First-principles data

Calculations on Ta6WMo [Fmmm] with EAM (force field) yield a unit cell volume (32 atoms) of 555.0 Å³.
Calculations on Sc6Co3RuNi2 [I4mm] with r2SCAN yield a cell volume V (Z = 2) of 376.0 Å³.
Calculations on Pb₂GeO₄ [Pnma] with r2SCAN yield a unit cell volume of 457.9 Å³, a number of formula units Z of 4 and a volume per atom of 16.35 Å³.
Calculations on Ni2TiGa [P63/mmc] with r2SCAN yield a unit-cell volume (8 atoms) of 103.8 Å³.